Formula, Symmetry, System, Theory, Remark, Result
rhombohedral KYPo2, "R-3m, No. 166", -, r2SCAN+rVV10, -, mean atomic volume 37 Å3/atom
rhombohedral Ag2TiI6O18, "R-3, No. 148", at 300 kelvin, r2SCAN meta-GGA, -, cutoff frequency for 50% of the phonon heat transport in 100 nm grains 46 cm⁻¹; cutoff frequency for 90% of the phonon heat transport in 100 nm grains 342 cm⁻¹
hexagonal KSc(C2O4)2·2H2O, "P6222, No. 180", -, r2SCAN+rVV10, -, theoretical bandgap 3.8 eV
FePd2Ga, P4/mmm, -, GGA-PBEsol, -, VRH Poisson's ratio 0.357; polycrystalline longitudinal sound velocity 5.005 km s⁻¹; polycrystalline shear wave velocity 2.361 km s⁻¹; Debye temperature ΘD from the average sound velocity 330.1 K
monoclinic InSb3Se6(30-1) slab, "P21/m, No. 11", -, r2SCAN+rVV10, perhaps lowered by a distortion, surface energy per unit area 0.2 J/m2
monoclinic Mg6ZnCd3, "Cm, No. 8", -, PET-MAD-S 1.6 (machine-learned potential), -, mean atomic volume 22 Å3/atom
Sr3SnAs4, Pnma, "interstitial H, in the growth that favours it most", r2SCAN+rVV10 with HSE06 band edges, -, energy of defect formation with the Fermi level at the gap centre 1.23 eV
BaLa2Ge2S8, Cc, -, r2SCAN+rVV10, -, electron effective mass along a direction 4° from the reciprocal axis c* 0.74 m_e; electron effective mass along the b axis 2.9 m_e; me* (4° from [100]) 3.5 m_e
hexagonal Mg2CuZn3, "P63/mmc, No. 194", -, r2SCAN meta-GGA, -, absorption cross section per unit volume of a small sphere in water from 400 to 700 nm 9.5 μm²/μm³; absorption cross section per unit volume of a small sphere in water from 700 to 1350 nm 2.2 μm²/μm³
SrMgAg, Pnma, -, r2SCAN meta-GGA, -, electronic density of states at the Fermi level N(EF) 0.57 per eV per atom
trigonal Ge3SiO8, "P3221, No. 154", interstitial O (O_i), r2SCAN with HSE06 band edges, -, double acceptor level (2−/−) above Ev 4.31 eV; double acceptor level (2−/−) below Ec 1.54 eV
tetragonal Ta3Nb2Fe2, "I4/mmm, No. 139", -, r2SCAN meta-GGA, -, Ta–Fe nearest-neighbor distance 2.68 Å; shortest Nb–Nb bond length 2.78 Å
hexagonal V3Se2Te4, "P-6m2, No. 187", -, r2SCAN+rVV10, -, cell length a 3.523 Å; cell parameter along the c axis 20.80 Å; ρ 6.101 g/cm3; avg. NN distance rNN 2.640 Å
tetragonal Ga2SiS, "I-42d, No. 122", -, r2SCAN meta-GGA, without LO-TO splitting, highest-frequency Γ mode without LO–TO splitting 412 cm⁻¹
tetragonal In4As3S, "I-42m, No. 121", -, r2SCAN meta-GGA, -, resistivity ρa at T = 300 K 44 uOhm cm; resistivity ρc at T = 300 K 49 uOhm cm
rhombohedral Ba4SrCa8, "R-3m, No. 166", -, r2SCAN meta-GGA, -, elastic stiffness C11 26.9 GPa; elastic stiffness C12 7.8 GPa; elastic stiffness C13 4.7 GPa; elastic stiffness C33 31.8 GPa; elastic stiffness C44 6.8 GPa; elastic stiffness C14 5.0 GPa
rhombohedral InB4N4P, "R3m, No. 160", -, GGA-PBEsol, -, lowest Γ-point phonon frequency excluding acoustic modes (imaginary reported as negative) 45.80 cm⁻¹
AuMoN, P-3, -, r2SCAN meta-GGA, -, formation energy per atom -0.3 eV/atom
rhombohedral Sr3Ca5Te8, "R-3m, No. 166", -, r2SCAN and r2SCAN+rVV10, -, static dielectric constant κ 11
monoclinic Sr2Ag4Ga2SnSi, "C2, No. 5", -, r2SCAN meta-GGA, -, ρ 6.617 g/cm3; avg. NN distance rNN 2.748 Å; cell length a 6.311 Å; unit cell dimension b 11.27 Å; cell parameter along the c axis 6.309 Å; conventional unit cell angle β 92.90 deg
orthorhombic CuS, -, -, HSE06 with spin–orbit coupling, -, intrinsic Saa(300 K) 5 uV/K; intrinsic Saa(600 K) 10 uV/K; intrinsic Saa(900 K) 16 uV/K; undoped thermopower at 300 K with ∇T along b 5 uV/K; undoped thermopower at 600 K with ∇T along b 10 uV/K; undoped thermopower at 900 K with ∇T along b 16 uV/K
tetragonal Mn2FeB2, "P4/mbm, No. 127", "j: 0.2, double counting: fixed, bands: pbesol, kelvin: 600", PBEsol+DMFT at 600 K with J = 0.2 eV and a fixed double counting, -, "spectral weight on magnetic ions normalised to the total at the poorer edge of the DMFT energy gap, assigned 0 if there is no gap or a broad band sets it 0.00 %"
tetragonal CaPdAuP2, "I-4m2, No. 119", -, PET-OMat-S (machine-learned potential), -, mean atomic volume 18 Å3/atom
cubic Ti3Sb, "Pm-3n, No. 223", -, r2SCAN meta-GGA, without LO-TO splitting, highest-frequency Γ mode without LO–TO splitting 316 cm⁻¹
tetragonal V2Co9Zn, "P4/mmm, No. 123", -, r2SCAN meta-GGA, -, bare Drude plasma energy 3.78 eV; minimum Drude plasma frequency over polarization directions 2.83 eV; lowest bulk plasmon energy 12.90 eV; quasi-static Q_LSPR (−ε1/ε2) at 633 nm 0.23; percentage of solar radiation absorbed by an opaque slab 34 %; daylight transmission at 10 nm thickness 12 %
hexagonal MoAlB4, "P6/mmm, No. 191", -, r2SCAN meta-GGA, -, electronic DOS in a window of about ±0.2 eV centered on the Fermi energy 0.375 states/eV per atom
orthorhombic Zr4TaWAu2, "Pmma, No. 51", superlattice period 2 + 2, GGA-PBEsol, -, formation energy per atom -0.3 eV/atom
TiV5W2, I4/mmm, -, r2SCAN meta-GGA, -, mean atomic volume 14 Å3/atom
CaAu2F12, P-4m2, -, r2SCAN with spin–orbit coupling, -, VB spin splitting 1 meV; conduction-band spin splitting 0.00 meV
CuTlO2, R-3m, -, GGA-PBEsol, -, mean atomic volume 15 Å3/atom
rhombohedral Ti2V3Co, "R-3m, No. 166", -, r2SCAN meta-GGA, -, unsigned quadrupole coupling constant (QCC) of V 1.16 MHz; highest zero-field quadrupole resonance frequency of the V nuclei 0.242 MHz; cobalt electric field gradient (Vzz) -1.60 ×10²¹ V/m²; quadrupole asymmetry parameter for cobalt 0.00; unsigned quadrupole coupling constant (QCC) of Co 16.3 MHz; highest zero-field quadrupole resonance frequency of the Co nuclei 3.49 MHz
tetragonal AuCl, "I41/amd, No. 141", -, r2SCAN with spin–orbit coupling, -, thermopower of the undoped material at 900 K assuming DOS-proportional scattering -786 uV/K